Calculations on Zr2TiPd3 [No. 65] with r²SCAN yield a width of hyperbolic range of 0.00 eV and a mean interband ε2 from 800 to 2500 nm of 47.

With HSE06 + SOC, we obtain for mobile holes (h⁺) in Mg2HfO4 [No. 12] a Seebeck coefficient at 600 K (doping 1e+18 per cm³) of 680 μV/K, a Seebeck coefficient at 600 K (doping 1e+19 per cm³) of 482 μV/K, a Seebeck coefficient at 600 K (doping 1e+20 per cm³) of 293 μV/K and a Seebeck coefficient at 600 K (doping 1e+21 per cm³) of 155 μV/K.

Calculations on a neutral Ru-on-Ta antisite defect in TaRuNi4 [No. 216] (24-atom supercell, referenced to the pure elements) with MACE-MPA-0 (machine-learned potential) yield a formation energy of 2.10 eV.

With PET-OMat-S (machine-learned potential), we obtain for KLi2As [No. 166] a bulk modulus of 20 GPa.

With r²SCAN, we obtain for VNiGa2 [No. 123] a mean Bader basin volume (V) of 10.6 Å³, a mean Bader basin volume (Ni) of 13.4 Å³ and a mean Bader basin volume (Ga) of 14.0 Å³.

Calculations on AuGaS2 [R-3m] with r²SCAN yield an electron mass (in the ab plane) of 0.25 m_e and an electron mass (along c) of 0.34 m_e.

With r²SCAN, we obtain for SrSc3As3 [No. 129] (remark: the magnetic order is undecided) a largest atomic moment of 0.30 μB, a magnetisation of 0.03 T, a size of the spin polarisation at Fermi level of 34 % and a lead of parallel spins over the best other order of 0.0 meV per magnetic atom.

Calculations on a Se-on-Zn antisite defect in Zn4Te3Se [No. 215] with HSE yield a transition level above valence band (+1/0) of 0.22 eV, a transition level above valence band (0/-2) of 1.55 eV and a transition level below conduction band (0/-2) of 0.53 eV.